{"formula": "ScSbS3", "sg": "P21/m", "xc": "r2SCAN+rVV10", "CBM effective mass [m_e]": 0.81}
{"formula": "MgCd5S4Te2", "sg": "P3m1", "xc": "DFT-r2SCAN", "CBM effective mass [m_e]": 0.14}
{"formula": "Tl3Mg2MnCl9", "sg": "P-3m1", "xc": "r2SCAN+U+rVV10", "CBM effective mass [m_e]": 0.43}
{"formula": "RbSnSeS2", "sg": "P-1", "xc": "r2SCAN+rVV10", "CBM effective mass [m_e]": 0.63}
{"formula": "Cu2Ti3Nb(PO4)6", "sg": "R3", "xc": "r2SCAN+U", "CBM effective mass [m_e]": 27.00}
{"formula": "MgTlInCl4", "sg": "Cm", "xc": "DFT-r2SCAN", "CBM effective mass [m_e]": 0.78}
{"formula": "SrCaZnSb2", "sg": "Cmc21", "xc": "r2SCAN+rVV10", "CBM effective mass [m_e]": 0.30}
{"formula": "ZnGa2SnO6", "sg": "R3", "case": "+2% uniaxial deformation along [11-20]", "xc": "DFT-HSE06", "CBM effective mass [m_e]": 0.24}
{"formula": "MgCd3S3Se", "sg": "Pm", "xc": "DFT-PBEsol", "CBM effective mass [m_e]": 0.14}
{"formula": "Cs2YP2S7", "sg": "C2", "xc": "r2SCAN+rVV10", "CBM effective mass [m_e]": 1.10}
{"formula": "LuTiNO2", "sg": "I212121", "xc": "DFT-r2SCAN", "CBM effective mass [m_e]": 0.77}
{"formula": "K2HgSiSe4", "sg": "I-42m", "xc": "DFT-r2SCAN", "remark": "doubtful", "CBM effective mass [m_e]": 0.64}
{"formula": "ZnSb2O3Cl2", "sg": "Pnma", "xc": "r2SCAN+rVV10", "CBM effective mass [m_e]": 1.30}
{"formula": "LuBiH2O2S2", "sg": "Pm", "case": "on the lattice of YLuH2O2S2", "xc": "DFT-HSE06", "CBM effective mass [m_e]": 0.42}
{"formula": "Na3SH", "sg": "Pm-3m", "xc": "DFT-PBEsol", "CBM effective mass [m_e]": 0.36}
{"formula": "CuScTe2", "sg": "I-42d", "xc": "DFT-PBEsol", "CBM effective mass [m_e]": 1.52}